First-principles data

- HfOsSi [Ima2]: DFT (r2SCAN) unit-cell volume (36 atoms) 559.8 Å³, volume per atom 15.55 Å³
- antimony selenide bromide (SbSeBr) [P21/m]: DFT (LDA) unit-cell volume (Z = 2) 171.7 Å³, volume per atom 28.62 Å³
- Y3CoAl3Si2 [P-62m]: DFT-PBEsol unit-cell volume (Z = 1) 165.0 Å³
- AuIn2SbTe2 [I-4m2]: TM unit-cell volume (12 atoms) 399.1 Å³
- Li2FeNbO6 [R3]: DFT-PBE unit-cell volume (hexagonal axes, 30 atoms) 297.3 Å³
- RbBePO4 [F-43m]: DFT (r2SCAN) unit-cell volume (28 atoms) 385.0 Å³, volume per atom 13.75 Å³
- CoNi2CuAl2 [P-3m1]: DFT (r2SCAN) unit-cell volume 68.70 Å³, number of atoms in the cell 6, volume per atom 11.45 Å³
- NiPtPdAu [Cm]: DFT-PBE unit-cell volume (16 atoms) 242.0 Å³
- Sr4Mg5La [P4/mmm]: DFT-PBEsol unit-cell volume 339.6 Å³, number of formula units Z 1
- Si3P4 [Pnma]: r2SCAN+rVV10 unit-cell volume (Z = 4) 577.1 Å³, volume per atom 20.61 Å³
- Ca4TiSn3Si4O20 [P-1]: PBE0 unit-cell volume 386.9 Å³, number of atoms in the cell 32
- InSnSiSb [Pm]: r2SCAN+rVV10 unit-cell volume (80 atoms) 2462 Å³